DFT results

crystal	symmetry	theory	result
ordered Cd₀.₄Zn₀.₆S₀.₄Te₀.₆	R3m	HSE06	volume of the unit cell (hexagonal axes) 825.7 Å³; number of atoms in the cell 30; volume per atom 27.52 Å³
Ir₂PdZn₃	Cmmm	PBEsol	volume of the unit cell (12 atoms) 161.3 Å³